Calculated properties

According to DFT-r2SCAN, Ti3C2O (No. 12) has a plasma frequency of 4.6 eV, an rms electron speed at EF of 0.47 ×10⁶ m/s, a D(EF) including both spins of 0.38 per eV per atom, an EPC constant λ of 0.38, an electron-phonon coupling parameter for transport of 0.43 and a phonon energy ħω where cumulative λtr(ω) reaches λtr/2 of 41 meV.
According to r2SCAN+rVV10, amorphous Al–Si–Mg–O (18.9 at.% Al, 14.8 at.% Si, 4.2 at.% Mg and 62.1 at.% O) (remark: a learned potential made the glass) has a k_min(300 K) in the Cahill-Pohl model of 1.3 W m-1 K-1, a Cahill-Pohl lower limit to the thermal conductivity at high T of 1.6 W m-1 K-1, a longitudinal sound velocity of 7.01 km/s and a shear sound velocity of 3.90 km/s.
According to r2SCAN+SOC, mobile electrons in Cu2MgTiSe4 (No. 121) (remark: The undoped crystal's own electrons and holes change the coefficient by 10 μV/K or more up to 10¹⁹ per cm³ at 900 K, and the second set's often at heavier doping and lower temperature too. Those values hang on the gap, and on giving electrons and holes the same relaxation time. r2SCAN usually makes a gap too narrow. HSE06 gives these bands a gap of 1.71 eV) has a Seebeck coefficient α for a doping density of 1e+18/cm³ at 900 K of -164 uV/K, a Seebeck coefficient α for a doping density of 1e+19/cm³ at 900 K of -467 uV/K, a Seebeck coefficient α for a doping density of 1e+20/cm³ at 900 K of -330 uV/K and a Seebeck coefficient α for a doping density of 1e+21/cm³ at 900 K of -156 uV/K.
At the DFT-r2SCAN level, KV3O8 (No. 11) shows a Fröhlich coupling constant α for electrons of 6.03, a Fröhlich electron-phonon coupling parameter for holes of 8.00 and a mean polar LO phonon energy of 56 meV.
At the DFT (LDA) level, C8H6N2S6 (No. 14) (at 1.5 GPa) shows a CBM effective mass of 0.49 m0.
At the r2SCAN+rVV10 level, an interstitial F atom (F_{i}) in Na2CdGe2Se6 (No. 9) (remark: with the framework broken) shows a binding energy for single-F insertion of 2.13 eV.
At the HSE06+SOC level, In0.0625Al0.5Ga0.4375As/In0.4375Al0.5625P on GaAs(110) shows a valence band offset (In0.0625Al0.5Ga0.4375As relative to In0.4375Al0.5625P) of 0.559 eV, a computed bandgap of In0.0625Al0.5Ga0.4375As of 1.874 eV and a computed bandgap of In0.4375Al0.5625P of 2.196 eV.
According to DFT-HSE06, Hf-site Nb (NbHf) in SrHfO3 (No. 62) has a 0–0 transition energy for hole capture starting from charge state 0 of 4.18 eV, a Franck-Condon shift dFC for capture of a hole by a center of charge 0 of 1.03 eV, a mean energy of the phonons coupled to hole capture by a centre of charge 0 of 84 meV, a Huang–Rhys factor S (lower bound, hole capture, q = 0) of 12.3, a classical barrier ΔEb for non-radiative hole capture in the 0 charge state of 2.39 eV and an emission maximum assuming radiative hole capture by a center of charge 0 of 3.15 eV.
At the r2SCAN+rVV10 level, Sr6PS4 (Cmcm) shows a N_4d(EF) of Sr in states/(eV·Sr atom) of 0.037, a N_3p(EF) of P in states/(eV·P atom) of 0.017 and a N_3p(EF) of S in states/(eV·S atom) of 0.002.
At the DFT-HSE06 level, the Mg–Zn complex (MgIn–ZnIn) in zinc-blende InP shows a pairing energy (Mg_{In}⁻ + Zn_{In}⁻ + 2 h⁺ ⇌ (Mg_{In}-Zn_{In})⁰, > 0 is attractive) of 0.04 eV and a pairing energy (Mg_{In}⁻ + Zn_{In}⁻ ⇌ (Mg_{In}-Zn_{In})²⁻, > 0 is attractive) of -0.30 eV.
According to r2SCAN+U, K2CuPdF6 (I4/mmm) has an unsigned quadrupole coupling constant (QCC) of Cu of 126 MHz and a max. NQR freq. (Cu) of 62.8 MHz.
According to r2SCAN+rVV10, Cs2ScBr5 (I4mm) has a zz component of the Cs electric-field-gradient tensor in its principal axis system of 2.64 ×10²¹ V/m², a Cs quadrupolar asymmetry parameter ηQ of 0.27, an unsigned quadrupole coupling constant (QCC) of Cs of 0.219 MHz, a max. NQR freq. (Cs) of 0.047 MHz, a zz component of the Sc electric-field-gradient tensor in its principal axis system of 3.26 ×10²¹ V/m² and a Sc quadrupolar asymmetry parameter ηQ of 0.00.